Simulation summary

## Hf2Pd (I4/mmm), (101) surface, ending in Hf over Hf
r2SCAN results
vacuum work function: 3.60 eV

## AgPt<sub>2</sub>Y<sub>2</sub> (P4/mbm)
r2SCAN results
formation energy: -1.04 eV/atom

## Sc<sub>6</sub>Si<sub>2</sub>SbSe<sub>3</sub> (C2/m)
r2SCAN results
ε<sub>2</sub>^inter(3 eV): 10
ε<sub>2</sub>^inter(5 eV): 8.2

## C<sub>4</sub>H<sub>6</sub>F<sub>4</sub>Li<sub>2</sub>N<sub>2</sub>O<sub>11</sub>S<sub>4</sub> (P-1), C 1s photoelectron line, reference: graphite, in space group 194
r2SCAN results
binding energy below the valence band edge: 284.58 eV
BE shift: 0.18 eV
initial-state term of the binding energy shift ΔE<sub>B</sub>: -1.80 eV
relaxation contribution to the binding energy shift: 1.98 eV